Simulation summary

- Li2FeGaO4 in P2/m: r²SCAN+U formation energy from the elements -2.08 eV/atom
- CsSb in I4/mmm: r²SCAN+rVV10 formation energy from the elements -0.60 eV/atom
- NdRu2Si2 in I4/mmm: r²SCAN formation energy from the elements -0.94 eV/atom
- MoRuNiAl in P4mm: MACE-MPA-0 (machine-learned potential) formation energy from the elements -0.31 eV/atom
- CoThS3 in Cmcm: r²SCAN formation energy from the elements -1.50 eV/atom
- Rb2CeI6 in P-3m1: r²SCAN+rVV10 formation energy from the elements -1.49 eV/atom
- Cu2ZnCl4 in Fd-3m: r²SCAN formation energy from the elements -0.83 eV/atom
- cubic HfO2 in Fm-3m: LAK (remark: doubtful: it includes the strain energy of another functional's geometry) formation energy from the elements -3.84 eV/atom; vs lab value: HfO2 (phase not stated): formation enthalpy -1118 kJ/mol, or -3.862 eV/atom (298 K)